Simulation summary

Formula	Symmetry	System	Functional	Remark	Result
LaIn2	Fd-3m	-	r2SCAN	-	density of states within about 0.2 eV of the Fermi level 0.568 states/eV per atom; Drude plasma energy (mean over directions) 3.105 eV; resistivity times mean free path, ρλ (mean over directions) 22.48 10⁻¹⁶ Ω m²
Ti3Co2Cu	P4/mmm	shear strain of +2.25% between the [001] and [100] directions	PBEsol	-	density of states within about 0.2 eV of the Fermi level 1.176 states/eV per atom; energy relative to the unstrained cell 1.240 meV/atom; shear stress 1.336 GPa
TiNbSe2Te2	P3m1	using the HfNbSe2Te2 cell parameters	rVV10	-	density of states within about 0.2 eV of the Fermi level 0.683 states/eV per atom
NbRh(110)	Pmma	3.7-Å-thick slab	HSEsol	-	density of states within about 0.2 eV of the Fermi level 0.495 states/eV per atom
ZrV3	Fm-3m	using the TiV3 cell parameters	r2SCAN+SOC	-	density of states within about 0.2 eV of the Fermi level 1.426 states/eV per atom; mean Fermi velocity 3.795 10⁵ m/s
Au2ClF3	C2	-	rev-vdW-DF2	-	density of states within about 0.2 eV of the Fermi level 0.317 states/eV per atom
ordered TiCuIn0.5Ga0.5	P-6m2	using the Ti2Pd2InGa cell parameters	OFR2	-	density of states within about 0.2 eV of the Fermi level 0.850 states/eV per atom
Ta4Ru5Ag	C2/m	-	PBEsol	-	density of states within about 0.2 eV of the Fermi level 0.586 states/eV per atom; shear modulus (Hill average) 92.03 GPa; Young's modulus (Hill average) 246.1 GPa; Poisson's ratio (Hill average) 0.337; longitudinal speed of sound in a polycrystal 5.104 km/s; transverse speed of sound in a polycrystal 2.530 km/s
Nb2Ta	C2/m	+1.5% strain along [100], no Poisson relaxation	PBEsol	doubtful: it relaxed to a cell whose proportions differ from the given one's by over 8%	density of states within about 0.2 eV of the Fermi level 1.446 states/eV per atom; mean Fermi velocity 4.629 10⁵ m/s; energy relative to the unstrained cell 3.241 meV/atom; uniaxial stress, positive in tension 3.730 GPa
SrMnRhGe2(100)	I-4m2	4.1-Å-thick slab	HSE06	-	density of states within about 0.2 eV of the Fermi level 0.533 states/eV per atom; spin polarisation near the Fermi level 13.00 %; largest spin moment on one atom 4.222 μB
Mg2AuAg	Fm-3m	-	HSEsol	-	density of states within about 0.2 eV of the Fermi level 0.237 states/eV per atom; mean Fermi velocity 14.61 10⁵ m/s
Co4PdPt3	Cm	shear strain of +2.25% between the [100] and [010] directions	r2SCAN	-	density of states within about 0.2 eV of the Fermi level 0.698 states/eV per atom; spin polarisation near the Fermi level -65.79 %; largest spin moment on one atom 2.137 μB